{"compound": "Bi1 O2 Pr2", "space_group": "No. 139", "method": "r2SCAN", "remark": "other calculations of this phase find no net moment", "total spin moment [μB/formula unit]": 4.00}